Task: estimate the r2SCAN+D3(BJ) result for ordered W0.25Mo0.75Se2 in P-6m2, No. 187 (-0.75% uniaxial strain along [11-20]) (remark: without LO-TO splitting).
Answer: highest phonon wavenumber at q = 0 (without LO–TO splitting) 357 cm^-1

Task: estimate the HSE06 result for As4Hf3Mg in Pm-3m, No. 221 (remark: without LO-TO splitting).
Answer: highest phonon wavenumber at q = 0 (without LO–TO splitting) 255 cm^-1

Q: What does r2SCAN give for Gd(SO4)Cl in P21/c (remark: without LO-TO splitting)?
A: The highest phonon wavenumber at q = 0 (without LO–TO splitting) is 1243 cm^-1.

Q: What does PET-MAD-S 1.6 (machine-learned potential) give for AuGaTe2 in I-42d, No. 122 (remark: without LO-TO splitting)?
A: The highest phonon wavenumber at q = 0 (without LO–TO splitting) is 197 cm^-1.